Calculated properties

GaRbTe2 (I-42d)
functional: first-order quasi-harmonic phonons in HSE06+D3 (with r2SCAN's k-mesh correction)
HSE06 share of the thermal expansion from γ > 0 modes offset by γ < 0 modes at 300 K: 0.00 %